Calculations on Ra₂InO₃Cl (P4/nmm) with r²SCAN yield an electron effective mass of 0.33 m_e.
Calculations on Li₄PtHfO₆ (C2) with r²SCAN yield an electron effective mass of 2.60 m_e.
With r²SCAN, we obtain for K₄AcNp₃O₁₂ (Im3̄m) an electron effective mass of 3.50 m_e.
With rSCAN, we obtain for ordered PbHf₀.₅Ti₀.₅O₃ (Fm3̄m) an electron effective mass of 0.85 m_e.